Ac₃O₄I in P4/mmm, 300 K | DFT (r2SCAN) | median speed of the phonons responsible for heat conduction along the hardest heat-flow direction 1.5 km s⁻¹ | median heat-carrier lifetime in the least thermally conductive direction 29 ps